{"formula": "Sc2CdO4", "sg": "R3m", "xc": "DFT (PBEsol)", "conventional cell volume (hexagonal axes) [Å³]": 275.3, "number of atoms in the cell": 21}
{"formula": "tetragonal Sr2SnO4", "sg": "P4_2/ncm", "xc": "DFT (r2SCAN)", "volume of the conventional unit cell [Å³]": 416.9, "number of atoms in the cell": 28}
{"formula": "hexagonal Rh6Ge2Si", "sg": "P-62m", "xc": "DFT (r2SCAN)", "volume of the conventional unit cell (9 atoms) [Å³]": 126.2, "volume per atom [Å³]": 14.02}
{"formula": "tetragonal Ni3Be2Si4", "sg": "I4/mmm", "xc": "DFT (r2SCAN)", "unit cell volume [Å³]": 219.2, "number of formula units Z": 2}
{"formula": "TaNbO5", "sg": "I4mm", "xc": "DFT (PBE)", "unit cell volume (Z = 2) [Å³]": 268.6, "volume per atom [Å³]": 19.19}
{"formula": "MnPS3", "sg": "C2/m", "xc": "rev-vdW-DF2", "remark": "not the ground state", "unit cell volume (Z = 4) [Å³]": 400.3}
{"formula": "FrPb2F5", "sg": "I4/mmm", "xc": "PET-MAD-S 1.6 (machine-learned potential)", "volume of the unit cell [Å³]": 313.6, "number of atoms in the cell": 16}
{"formula": "cubic KBa", "sg": "Pm-3m", "xc": "DFT (LDA)", "unit cell volume [Å³]": 118.1, "number of atoms in the cell": 2}
{"formula": "orthorhombic DyYTi4Co4", "sg": "Cmmm", "xc": "DFT (PBEsol)", "cell volume (Z = 2) [Å³]": 325.9}
{"formula": "tetragonal Sr2MnNbO6", "sg": "I4/m", "xc": "r²SCAN+U", "cell volume V [Å³]": 250.0, "number of formula units Z": 2, "volume per atom [Å³]": 12.50}
{"formula": "tetragonal NbWMo6", "sg": "P4/mmm", "xc": "PET-OMat-S (machine-learned potential)", "cell volume V (Z = 1) [Å³]": 128.9, "volume per atom [Å³]": 16.11}
{"formula": "tetragonal K2LiScBr6", "sg": "P4/mbm", "xc": "DFT (LDA)", "conventional cell volume (Z = 2) [Å³]": 545.4, "volume per atom [Å³]": 27.27}